First-principles data

At the r²SCAN level, Si-doped NiGe(010)/Ge(001) interface (Si on Ge site) (1.55 × 10¹⁴ atoms per square centimeter) (remark: an idealized interface; this method failed its lab check) shows an energy on the substitutional site in the interior of Ge relative to the main interface site of 0.39 eV, a substitutional impurity energy in the seventh atomic plane of germanium, referenced to the principal interface site of 0.39 eV, an energy at the substitutional site in the third Ge atomic layer relative to the main interface site of 0.40 eV, a substitutional impurity energy in the first atomic plane of germanium, referenced to the principal interfacial site of 0.31 eV, a substitutional impurity energy on the germanium site in the second atomic plane of NiGe, referenced to the principal interface site of 0.03 eV and an energy relative to the main interface site (Ge site, third atomic layer of NiGe) of 0.00 eV.

According to r²SCAN, SrCa₅Pd₆ (space group Immm, No. 71) has a Pd 4d electron count per atom (filled states) of 9.7 and a palladium 4d band centre (filled states only, Fermi level at zero) of -2.58 eV.